At the DFT (r2SCAN) level, Co₇₃Y₁₉Hf₈ metallic glass (remark: a learned potential made the glass) shows a harmonic lattice specific heat CV at 500 K of 0.329 J g⁻¹ K⁻¹ and a harmonic lattice specific heat CV at 600 K of 0.331 J g⁻¹ K⁻¹. At the r2SCAN + SOC level, Co3Al (P4/mmm) shows a μ₀M_spin of 1.24 T.